Crystal & Symmetry & Functional & Remark & Net moment per formula unit [μB] \\
\hline
ZrCo$_{2}$P$_{2}$ & I4/mmm, no. 139 & DFT-r2SCAN & other calculations of this phase find no net moment & 1.33 \\
AlMoCo$_{4}$ & F$\bar{4}$3m, no. 216 & DFT (LDA) & - & 0.00 \\
MnRhO$_{4}$ & P2$_{1}$, no. 4 & HSE06+D3(BJ) & doubtful; another spin order may be lower & 2.00 \\
LaRhIn & P$\bar{6}$2m, no. 189 & DFT-PBE & - & 0.00 \\
spinel CdCr2O4 & Fd-3m & r²SCANh & in its own antiferromagnetic order & 0.00 \\
NiGaSi2O6 & R3 & TM & another spin order may be lower & 1.14 \\
Ga8SiO14 & Pmc21 & DFT-r2SCAN & - & 0.00 \\
Li$_{4}$MoO$_{5}$ & C2/c, no. 15 & r²SCAN+U & - & 0.00 \\
Na2ZnMnCl6 & R3 & DFT-r2SCAN & another spin order may be lower & 5.0 \\
CsCuNiF6 & Imma & DFT-r2SCAN & - & 0.00 \\
MnCo$_{2}$Al & P4$_{2}$/mmc, no. 131 & mBEEF & another spin order may be lower & 4.43 \\
sodium bismuthate (NaBiO$_{3}$) & R3c, no. 161 & r²SCAN+U & - & 0.00 \\
CaCu$_{2}$SnSe$_{4}$ & I222, no. 23 & DFT-r2SCAN & - & 0.00 \\
Au$_{2}$RuBr$_{6}$ & R$\bar{3}$, no. 148 & DFT-PBEsol & - & 0.00 \\
FeNiSbI & P3m1, no. 156 & DFT-PBE & another spin order may be lower & 1.13 \\
CrRhSbO$_{6}$ & P4$_{2}$nm, no. 102 & r²SCAN+U & - & 2.00 \\